IrZn2 (P4/mmm) by r²SCAN → density 10.69 g/cm³, cohesive energy 3.62 eV/atom, states at Fermi level 0.31 per eV per atom
Li2SnO3 (C2/m) by r²SCAN → magnetic moment 0.00 μB/atom
Ni3(BO3)2 (Pnnm), double counting: following, kelvin: 600 by PBEsol+DMFT at 600 K → magnetic ions' share of the states at the poorer edge of the gap by DMFT, taken as 0 if there is no gap or a wide band sets it 63 %
Mo2TiScC4 (P-3m1) by linear response in r²SCAN → electron-phonon coupling λ in r2SCAN 1.35
PtNbMg (F-43m) by GGA-PBE → formation energy -0.28 eV/atom
AuSr2P (R-3m) by HSE06 → calculated least direct gap 0.98 eV
ZrHfCl2 (R3m) by r²SCAN+rVV10 → formation energy -1.56 eV/atom
CaSnO2(OH)2 (Fdd2) by r²SCAN+rVV10 → volume 10.2 Å³/atom
TiSe2O6 (P-3) by r²SCAN+rVV10 → formation energy -1.63 eV/atom
PdNiF4 (P-421m) by a study of an altermagnet's splitting in HSE06 (with r²SCAN's k-mesh correction) (remark: from a coarse k-mesh) → mean altermagnetic splitting in HSE06 0.041 eV
Al2NiTm (Cmcm) by GGA-PBE → density 6.73 g/cm³, energy above competing phases -33 meV/atom, states at Fermi level 0.44 per eV per atom
TaLiF6 (Fm-3m) by GGA-PBEsol → static dielectric constant 6.0
GeAsP (Pmc21) by r²SCAN+rVV10, averaged at 300 K → mean hole mass 0.84 mₑ
OsTi (Pm-3m), at the lattice parameters of HfOs by AM05 → density of states within about 0.2 eV of the Fermi level 0.226 states/eV per atom, shear modulus (Hill average) 89.65 GPa, Young's modulus (Hill average) 218.3 GPa, elastic constant C11 287.8 GPa, elastic constant C12 49.33 GPa, elastic constant C44 73.98 GPa
tetragonal Heusler SnFeRh2 by r²SCAN → volume 14.9 Å³/atom
β-LiPb (Pm-3m) by r²SCAN → density 8.01 g/cm³, energy above competing phases -42 meV/atom, cohesive energy 2.52 eV/atom, states at Fermi level 0.32 per eV per atom
Li7Ag2As3 (I-4m2) by DD-r²SCANH with spin-orbit coupling → calculated band gap 1.19 eV
Li4Ba3SrF12 (Im-3m) by r²SCAN → volume 12.2 Å³/atom
TiFe (P63/mmc) by r²SCAN → largest atomic moment 2.24 μB, magnetisation 0.48 T, size of the spin polarisation at Fermi level 9 %
C (Fd-3m) by PET-OMAD-S (machine-learned potential) → shear modulus (Hill average) 471.1 GPa, Young's modulus (Hill average) 1031 GPa, elastic constant C11 960.4 GPa, elastic constant C12 155.8 GPa, elastic constant C44 523.4 GPa, highest zone-centre vibration of the computed cell 1272 cm⁻¹ [measured: shear modulus 535 GPa (diamond), Young's modulus 1141 GPa (diamond), C11 1079.2 GPa (diamond, single crystal, 13C enriched (13C fraction 0.992), Brillouin scattering), C12 125.2 GPa (diamond), C44 578 GPa (diamond, single crystal, 298 K)]
Ca4NaAs3 (P1) by r²SCAN → magnetic moment 0.00 μB/atom
Cs2AgAuBr6 (I4/mmm) by r²SCAN+rVV10 → density 5.31 g/cm³, energy above competing phases -11 meV/atom, cohesive energy 2.82 eV/atom
hexagonal Ge2Sb2Te5 (P-3m1) by GGA-PBE → formation energy -0.11 eV/atom [measured: formation enthalpy -96.16 kJ/mol, or -0.1107 eV/atom (layered tetradymite-like, 298 K, silver-saturated, extrapolated from 455-505 K, EMF of galvanic cells)]
post-perovskite Ga2O3 by HSE06@PBE → calculated smallest direct gap 3.081 eV [measured: Ga2O3 (β, C2/m): smallest direct gap 4.9 eV (ARPES)]
NiCeC2 (Amm2) by r²SCAN → calculated band gap 0.00 eV
rock-salt HfC by GGA-PBEsol → volume 12.2 Å³/atom
PtMn2O6 (P42/mnm) by r²SCAN → volume 9.7 Å³/atom
cubic perovskite NbNaO3 by GGA-PBE → formation energy -2.48 eV/atom [measured: NbNaO3 (orthorhombic, Pbcm): formation enthalpy -1287 kJ/mol, or -2.668 eV/atom (298 K)]
Na6MgSe4 (P63mc) by r²SCAN → density 2.88 g/cm³, energy above competing phases -2 meV/atom, cohesive energy 2.98 eV/atom
PbSnSSe (R3m) by GGA-PBEsol → volume 26.0 Å³/atom
PtTiSi (Pnma), As atom occupying a Si lattice site, dopant: As, 12.5% by GGA-PBE → calculated gap between filled and empty levels 0.000 eV
Li2O (Fm-3m), +2.25% shear strain between [001] and [110] by GGA-PBEsol → lowest optical phonon at the zone centre (negative if imaginary) 425.3 cm⁻¹